Simulation summary

| compound | symmetry | method | unit cell volume [Å³] | number of formula units Z |
|---|---|---|---|---|
| Ca$_2$P$_2$O$_7$ | C2/m, No. 12 | DFT-HSE06 | 289.0 | 2 |